DFT results

Compound & Space group & System & Functional & Remark & Result \\
\hline
Nb2S & P4/nmm & +3% uniaxial strain along [110], other dimensions held & HSE06+D3(BJ) & - & density of states within about 0.2 eV of the Fermi level 0.482 states/eV per atom; energy relative to the unstrained cell 17.05 meV/atom; uniaxial stress, positive in tension 10.88 GPa \\
Cu2CoSiO5 & C2/m & - & r2SCAN+U & - & energy above hull 37 meV/atom; density 4.75 g/cm³ \\
SrTl(111) (Pm$\bar{3}$m) deposited on AgCoO$_{2}$(0001) (P6$_{3}$/mmc) & - & - & r2SCAN+rVV10 & this method failed a lab check: work of separation & work of separation 3.53 J/m² \\
orthorhombic In$_{4}$Ga$_{5}$Bi & Pmmn, no. 59 & - & r2SCAN meta-GGA & - & states at the Fermi level per eV per atom of its element (In 5s) 0.094; states at the Fermi level per eV per atom of its element (In 5p) 0.25; states at the Fermi level per eV per atom of its element (Ga 4s) 0.073; states at the Fermi level per eV per atom of its element (Ga 4p) 0.27; states at the Fermi level per eV per atom of its element (Bi 6s) 0.042; states at the Fermi level per eV per atom of its element (Bi 6p) 0.46 \\